Calculated properties

Formula, Symmetry, Theory, E_form [eV per atom]
Na2AgCeCl8, P-1, r2SCAN+rVV10, -1.77
CuGa2VN4, P-3m1, r²SCAN, -0.41
Ba2CuAgAu6, C2/m, r²SCAN, -0.45
BaCaMg, I4mm, r²SCAN, -0.03
HgNi2Br6, P-31m, r2SCAN+U+rVV10, -0.60
type-I clathrate Ba4Cu3Ge20, -, r2SCANh, -0.32
scheelite-type LuVO4, I4_1/a, r2SCAN+U, -3.16
PdO2, P6_3mc, r2SCAN+rVV10, -0.47
Li8NpO6, R-3, r2SCAN+U, -2.35
Zr4Pt2C, Fd-3m, r²SCAN, -1.01
erythrosiderite (K2FeCl5·H2O), -, r2SCAN+U, -1.54
Co2NiAl4, R-3m, optPBE-vdW, -0.55